{"formula": "Cd5STe4", "sg": "R3m", "xc": "DFT (PBEsol)", "unit-cell volume (hexagonal axes) [Å³]": 966.4, "number of atoms in the cell": 30}
{"formula": "tetragonal AgCu₂NbSe₄", "sg": "No. 111", "xc": "r2SCAN+rVV10", "unit-cell volume [Å³]": 192.6, "number of atoms in the cell": 8}
{"formula": "rhombohedral Ge₄Si₃C₃", "sg": "No. 160", "xc": "GFN1-xTB (tight binding)", "unit-cell volume (hexagonal axes, 30 atoms) [Å³]": 508.4}
{"formula": "C15 NbCo₂", "xc": "AM05", "unit-cell volume [Å³]": 292.6, "number of atoms in the cell": 24}
{"formula": "monoclinic PbSnS₂", "sg": "No. 8", "xc": "rVV10", "unit-cell volume [Å³]": 218.3, "number of atoms in the cell": 8, "volume per atom [Å³]": 27.29}
{"formula": "K6CoF8", "sg": "R-3m", "xc": "r2SCAN+U", "unit-cell volume (hexagonal axes, 45 atoms) [Å³]": 847.3, "volume per atom [Å³]": 18.83}
{"formula": "Pt3PdSb8", "sg": "R-3", "xc": "DFT (PBE)", "unit-cell volume (hexagonal axes, 36 atoms) [Å³]": 843.6}
{"formula": "monoclinic Sr₃W₂O₉", "sg": "No. 15", "xc": "r2SCANh", "unit-cell volume [Å³]": 719.6, "number of atoms in the cell": 56}